First-principles data

| formula | symmetry | case | method | remark | result |
|---|---|---|---|---|---|
| Mg3Be3Se4Te2 | P3m1 | on the lattice of Cd3Be3Se4Te2 | PBEsol | without LO-TO splitting | highest Γ-point phonon frequency 524 cm^-1 |
| Ba3Pt7Au8 (20-21) surface | P-62m | - | r²SCAN | - | γ_surf 1.2 J/m2 |
| KMnP | P4/nmm | - | r²SCAN+rVV10 and HSE06 | - | optical dielectric constant 6.37; ε_ion 3.06; index of refraction 2.52; birefringence magnitude 0.438; reflectivity below the band gap 0.187; electronic polarisability 10.2 Å³ per formula unit |
| PbCdZnF6 | P-31c | - | r²SCAN | - | electron effective mass m* 0.64 m₀ |
| LiTlInCl6 | P312 | - | r²SCAN+rVV10 | - | density of states at the Fermi level with spin-orbit coupling 0.06 per eV per atom |
| Ba2CuZnGa2 | P-6m2 | - | PBEsol | - | compression modulus 40 GPa |
| Cu3O4 (100) surface | C2/m | - | r²SCAN+U+rVV10 | - | workfunction 6.5 eV |
| Ge4S5 | Cmcm | - | HSE06 | - | calculated bandgap energy 1.8 eV |
| Rb4ScPu3Se8 | R-3m | - | r²SCAN+rVV10 | - | energy above the convex hull 5 meV per atom; cohesive energy (E_coh) 4.34 eV atom⁻¹; density 5.94 g/cm3; spin-orbit-corrected formation energy per atom -1.813 eV atom⁻¹ |
| K4CuSi2O7 | P-1 | - | HSE06 | - | largest absolute integrated magnetization in any Cu atomic sphere 0.69 μ_B |
| LaAsO4 | I41/a | O vacancy | r²SCAN with HSE06 band edges | further charges may be stable | ZPL position for electron capture by a center of charge +2 3.32 eV; configuration-coordinate crossing-point barrier for electron capture by the +2 charge state 0.05 eV |
| ZnGeAsP | Cc | Sb on Ge's site | r²SCAN with HSE06 band edges | - | E(+/0) - E_VBM 1.24 eV; E_CBM - E(+/0) 0.37 eV; E(0/−) - E_VBM 1.52 eV; E_CBM - E(0/−) 0.09 eV |
| BaSrC2O6 | Pm | - | LDA | - | calculated bandgap energy 4.3 eV |
| V3C2 (10-10) surface | R-3c | outermost layer a half layer of V3C2, subsurface V3C2 | r²SCAN | - | average surface stress (fxx + fyy)/2 (positive in tension) 1.2 N/m |
| chalcopyrite BeSiAs2 | I-42d | - | r²SCAN+rVV10 | - | density 4.13 g/cm3; E_compound − E_competing phases -117 meV per atom; cohesive energy (E_coh) 4.00 eV atom⁻¹ |
| MgScInSe3 | Cmcm | - | r²SCAN and r²SCAN+rVV10 | has imaginary modes | optical dielectric constant 8.50; index of refraction 2.92; birefringence magnitude 0.034; reflectivity below the band gap 0.239; electronic polarisability 25.6 Å³ per formula unit; maximum polar LO phonon wavenumber 380 cm^-1 |
| Hf2Mo | Cmcm | +2% uniaxial strain along [010] | WC | - | calculated bandgap energy 0.0 eV |
| Mg3ZnSTe3 | R3m | - | AM05 | - | one-third of the trace of the high-frequency dielectric tensor 5.904; long-wavelength index of refraction (isotropic average) 2.430; birefringence (ne − no) -0.039 |
| Fm-3m Ir (111)/Fm-3m Rb2PtCl6 (111) stack | - | - | r²SCAN+rVV10 | - | smallest cross-interface atomic separation 2.49 Å; interface dipole potential 0.838 eV |
| C13H9BrN2O2 | P21 | - | r²SCAN+rVV10 | - | conduction-band density-of-states effective mass 5.4 m₀; CB effective density of states at 300 K 3.2e+20 cm^-3; energy offset of the second conduction band from the first 0.00 eV; hole effective mass 8.4 m₀; hole density-of-states effective mass 12 m₀; effective density of states in the valence band at 300 K 1.1e+21 cm^-3 |
| Sr5Se4Te | Immm | +3.6% uniaxial strain along [001], other dimensions held | optB88-vdW | - | strain energy 9.768 meV per atom; uniaxial stress σ (positive in tension) 2.639 GPa |
| TlMg2OsO6 | P-31c | - | HSE06 | - | formation energy -1.6 eV atom⁻¹ |
| BaMg2PtSi | I4mm | - | HSE06 | - | formation energy -0.6 eV atom⁻¹ |
| Zr3RuCd2 | P4/mmm | on the lattice of Ti3RuCd2 | LDA | - | average DOS within approximately ±0.2 eV of the Fermi level 0.740 states/eV per atom |